Simulation summary

Calculations on tetragonal Y2Ni4AlSi3 (P-4m2, tetragonal) with BEEF-vdW yield a unit cell volume (Z = 1) of 153.0 Å³. With r2SCAN+rVV10, we obtain for ZrTi2Te6 (P-31m) a unit cell volume of 256.8 Å³ and a number of atoms in the cell of 9. Calculations on monoclinic Li3H3ICl2Br3 (Cm, monoclinic) with LDA yield a unit cell volume (24 atoms) of 487.1 Å³. Calculations on tetragonal TaOF3 (P-4, tetragonal) with r2SCAN+rVV10 yield a unit cell volume (Z = 4) of 260.6 Å³ and a volume per atom of 13.03 Å³.